Simulation summary

r2SCAN run on Ag3SiS4 (space group I-42m) finished: conventional cell volume (Z = 2) = 347.4 Å³
r2SCAN run on MnPdAs (space group P-62m) finished: cell volume V = 145.2 Å³, number of formula units Z = 3
PBEsol run on Co3Pt2Al (space group P4/mmm) finished: volume of the unit cell = 73.99 Å³, number of atoms in the cell = 6, volume per atom = 12.33 Å³
r2SCAN run on MgHgTe2 (space group Pmn21, no. 31) finished: unit cell volume (8 atoms) = 277.2 Å³
LDA run on ScGe2TaO6 (space group Fm-3m) finished: conventional cell volume = 491.3 Å³, number of formula units Z = 4
optB86b-vdW run on Zn4S3Te (space group Amm2) finished: unit cell volume (16 atoms) = 350.0 Å³, volume per atom = 21.87 Å³
OFR2 run on TaMo2Si2C5 (space group P3m1, no. 156) finished: volume of the conventional unit cell (10 atoms) = 119.9 Å³, volume per atom = 11.99 Å³
PBE run on CsCrP2Se7 (space group C2, no. 5) finished: unit cell volume (22 atoms) = 699.9 Å³
r2SCAN run on Sc5Co4Ag (space group P4/mmm, no. 123) finished: cell volume = 164.3 Å³, number of atoms in the cell = 10, volume per atom = 16.43 Å³
r2SCAN run on TaCu3Po4 (space group Pc, no. 7) finished: cell volume (Z = 2) = 437.4 Å³, volume per atom = 27.34 Å³
PET-OMat-S (machine-learned potential) run on Ti4IrCo (space group P4/mmm, no. 123) finished: cell volume V = 89.53 Å³, number of formula units Z = 1
LDA run on SnTiF6 (space group Fm-3m, no. 225) finished: volume of the unit cell (32 atoms) = 596.1 Å³
HSE06 run on CuZn2GaS4 (space group I-4, no. 82) finished: unit cell volume (Z = 2) = 311.0 Å³
PBEsol run on In2GaAl9N12 (space group P31m, no. 157) finished: unit cell volume = 271.7 Å³, number of formula units Z = 1
optB88-vdW run on ScNbSi2 (space group Pmn21) finished: volume of the conventional unit cell = 134.2 Å³, number of atoms in the cell = 8
HSEsol run on KAgBr2 (space group Cmcm, no. 63) finished: unit cell volume = 500.6 Å³, number of atoms in the cell = 16
r2SCAN+rVV10 run on Cs2RbScBr6 (space group Fm-3m, no. 225) finished: unit cell volume (40 atoms) = 1558 Å³
PBEsol run on Au3Zn2 (space group C2/m, no. 12) finished: unit cell volume (10 atoms) = 156.8 Å³
PET-OMat-S (machine-learned potential) run on yellow TlI finished: volume of the unit cell (Z = 4) = 339.4 Å³, volume per atom = 42.42 Å³
SevenNet-l3i5+D3(BJ) (machine-learned potential) run on HfZrSi2O8 (space group I-4m2, no. 119) finished: volume of the unit cell = 263.7 Å³, number of atoms in the cell = 24
PBEsol run on rock-salt InP finished: conventional cell volume (8 atoms) = 162.7 Å³, volume per atom = 20.34 Å³
PW91 run on diamond cubic Si finished: conventional cell volume (8 atoms) = 163.6 Å³
r2SCAN+D4 run on Co2Si (space group Pnma, no. 62) finished: unit cell volume = 124.1 Å³, number of atoms in the cell = 12
PBE+U run on CdV2N2O10 (space group Fdd2, no. 43) finished: unit cell volume (120 atoms) = 1222 Å³
SG4 run on TaSiC2 (space group Pmn21, no. 31) finished: cell volume V (Z = 2) = 95.74 Å³
r2SCAN run on NaSrRhF6 (space group P312) finished: unit cell volume = 135.6 Å³, number of formula units Z = 1
r2SCAN+D3(BJ) run on HfSeTe (space group P63mc, no. 186) finished: conventional cell volume = 171.4 Å³, number of formula units Z = 2
LDA run on FeI3 (space group P-31m, no. 162) (remark: doubtful) finished: cell volume V = 224.3 Å³, number of formula units Z = 2, volume per atom = 28.04 Å³
r2SCAN run on MgZnSi2P4 (space group I-4, no. 82) finished: unit-cell volume = 318.4 Å³, number of formula units Z = 2
rSCAN run on Cu3AuI4 (space group P-43m, no. 215) finished: volume of the unit cell (8 atoms) = 230.2 Å³, volume per atom = 28.77 Å³
PBE+U run on Mg2VP2O9 (space group I4cm, no. 108) finished: cell volume V = 747.0 Å³, number of formula units Z = 4, volume per atom = 13.34 Å³
r2SCAN run on B2 RhAl (space group Pm-3m) finished: cell volume V (Z = 1) = 26.40 Å³